formula & symmetry & method & net moment [μB/formula unit] \\
\hline
Hg$_{4}$TeSe$_{2}$S & I$\bar{4}$2m, tetragonal & r2SCAN+rVV10 & 0.00 \\